* V₄Mn₂C₅ (C2/m): DFT-r2SCAN density 5.86 g/cm^3, energy above the lowest-energy combination of other phases 69 meV atom⁻¹, cohesion energy 6.14 eV atom⁻¹, DOS(EF) 0.32 per eV per atom
* amorphous Ga53In26Zn21 oxide: r2SCAN+rVV10 (remark: a learned potential made the glass) density 5.769 g/cm^3, E-modulus 107.578 GPa, cation coordination number (mean) 4.785, avg. bond length 1.991 Å, ΔEf -1.863 eV atom⁻¹
* MnWB (P4/mbm): DFT-PBEsol density 13.21 g/cm^3, mean nearest-neighbour (NN) spacing 2.112 Å, lattice parameter a 5.299 Å, c-axis lattice parameter 4.468 Å, mean distance between the manganese site and the 15 closest atoms 2.594 Å
* Li₄ThTe₄ (P3̄m1): r2SCAN+D4 density 4.93 g/cm^3, energy above the lowest-energy combination of other phases 74 meV atom⁻¹
* NiPd₅ (R32): DFT-r2SCAN density 11.3 g/cm^3
* Cd₂InMo₃Se₈ (R3̄m): DFT-r2SCAN density 5.99 g/cm^3, energy above the lowest-energy combination of other phases 152 meV atom⁻¹, cohesion energy 3.54 eV atom⁻¹
* Cs₄CuGaTe₄ (P1̄): r2SCAN+rVV10 density 4.56 g/cm^3, energy above the lowest-energy combination of other phases 55 meV atom⁻¹, cohesion energy 2.97 eV atom⁻¹
* amorphous silicon magnesium titanium oxide (Mg/(Si+Mg+Ti) = 0.18, Ti/(Si+Mg+Ti) = 0.08): r2SCAN+rVV10 (remark: a learned potential made the glass) density 2.434 g/cm^3, E-modulus 65.181 GPa, cation coordination number (mean) 4.123, avg. bond length 1.718 Å, ΔEf -2.974 eV atom⁻¹
* a-Se-Si (48 at.% Si, balance Se): r2SCAN+rVV10 (remark: a learned potential made the glass) density 3.23 g/cm^3
* CeCdF₆ (R3̄): DFT-r2SCAN density 3.71 g/cm^3, energy above the lowest-energy combination of other phases 56 meV atom⁻¹, cohesion energy 4.66 eV atom⁻¹
* Cs₄RbAu₄ (I4/m): DFT-r2SCAN density 4.98 g/cm^3, energy above the lowest-energy combination of other phases 64 meV atom⁻¹, cohesion energy 2.17 eV atom⁻¹, DOS(EF) 0.44 per eV per atom
* cubic MgMn₂O₄: DFT-r2SCAN density 4.363 g/cm^3, mean nearest-neighbour (NN) spacing 2.000 Å, lattice parameter a 8.450 Å, mean distance between the manganese site and the 6 closest atoms 2.024 Å
* NaCd₂InSe₃S (Cm): DFT-r2SCAN density 4.574 g/cm^3, mean nearest-neighbour (NN) spacing 2.570 Å, lattice parameter a 8.909 Å, unit-cell edge length b 8.811 Å, c-axis lattice parameter 7.299 Å, conventional-cell β 126.8 deg
* La2SbN (P21/m): DFT-r2SCAN density 6.32 g/cm^3, energy above the lowest-energy combination of other phases -41 meV atom⁻¹, cohesion energy 5.39 eV atom⁻¹
* LiN₃ (C2/m): r2SCAN+rVV10 density 1.95 g/cm^3, energy above the lowest-energy combination of other phases 51 meV atom⁻¹, cohesion energy 4.22 eV atom⁻¹; vs observed: density = 1.83 g/cm³ (298 K)
* V₂RuOs₂Te (I4/mmm): r2SCANh density 10.94 g/cm^3, energy above the lowest-energy combination of other phases 216 meV atom⁻¹
* Sc7O2N5 (C2/m): DFT-r2SCAN density 4.40 g/cm^3, energy above the lowest-energy combination of other phases 0 meV atom⁻¹, cohesion energy 6.68 eV atom⁻¹, DOS(EF) 0.18 per eV per atom
* LaPt₂Al₂ (P4/mmm): DFT-r2SCAN density 9.793 g/cm^3, mean nearest-neighbour (NN) spacing 2.695 Å, lattice parameter a 4.211 Å, c-axis lattice parameter 5.575 Å, mean distance between the aluminum site and the 4 closest atoms 2.551 Å
* MgInSi (Cmcm): DFT-r2SCAN density 4.19 g/cm^3, energy above the lowest-energy combination of other phases 61 meV atom⁻¹, cohesion energy 2.97 eV atom⁻¹, DOS(EF) 0.27 per eV per atom
* Rb₃KPt₃Si₁₂P₈ (Pm3̄n): DFT-r2SCAN density 4.54 g/cm^3, energy above the lowest-energy combination of other phases 201 meV atom⁻¹, cohesion energy 4.10 eV atom⁻¹
* CdGeAsP (I2₁2₁2₁): r2SCAN+rVV10 density 5.14 g/cm^3, energy above the lowest-energy combination of other phases 5 meV atom⁻¹, cohesion energy 3.14 eV atom⁻¹
* Zr5BN4 (C2/m): DFT-r2SCAN density 6.92 g/cm^3, energy above the lowest-energy combination of other phases 33 meV atom⁻¹, cohesion energy 7.09 eV atom⁻¹, DOS(EF) 0.25 per eV per atom
* a-SiSrTaON (18.7 at.% Si, 16.3 at.% Sr, 4.8 at.% Ta, 49.4 at.% O and 10.8 at.% N): a learned potential density 4.151 g/cm^3, total atomic number density 66.503 atoms/nm³, mean coordination number (CN) of cations 5.370
* amorphous W53Zr28Al14Cu5: DFT-r2SCAN (remark: a learned potential made the glass) density 12.044 g/cm^3, average coordination number 12.407, avg. bond length 2.945 Å, ΔEf 0.164 eV atom⁻¹
* Cu₂SnSe₂S (Cc): DFT-r2SCAN density 5.45 g/cm^3, energy above the lowest-energy combination of other phases 31 meV atom⁻¹, cohesion energy 3.53 eV atom⁻¹
* amorphous La47Al28Hf25 oxynitride with 44% N: r2SCAN+rVV10 (remark: a learned potential made the glass) density 6.50 g/cm^3
* a-GeAs₂Te₂: r2SCAN+rVV10 (remark: a learned potential made the glass) density 5.182 g/cm^3, E-modulus 23.503 GPa, average coordination number 2.810, avg. bond length 2.580 Å, ΔEf 0.082 eV atom⁻¹
* AuSO₄ (Pbca): r2SCAN+rVV10 density 5.63 g/cm^3, energy above the lowest-energy combination of other phases -119 meV atom⁻¹, cohesion energy 3.99 eV atom⁻¹
* Zr₆TaIn₃C₆Bi₂ (P3m1): r2SCAN+rVV10 density 8.25 g/cm^3, energy above the lowest-energy combination of other phases 42 meV atom⁻¹, cohesion energy 6.47 eV atom⁻¹, DOS(EF) 0.20 per eV per atom
* Sn2Te3 (P-31m): r2SCAN+rVV10 density 5.40 g/cm^3, energy above the lowest-energy combination of other phases 122 meV atom⁻¹, cohesion energy 3.00 eV atom⁻¹, DOS(EF) 0.00 per eV per atom
* a-Te-Sb-Si (25 at.% Sb and 6 at.% Si, balance Te): r2SCAN+rVV10 (remark: a learned potential made the glass) density 5.618 g/cm^3, E-modulus 20.529 GPa, average coordination number 2.603, avg. bond length 2.830 Å, ΔEf 0.016 eV atom⁻¹
* LiZnGe (Imm2): DFT-r2SCAN density 4.88 g/cm^3, energy above the lowest-energy combination of other phases 50 meV atom⁻¹, cohesion energy 2.53 eV atom⁻¹, DOS(EF) 0.17 per eV per atom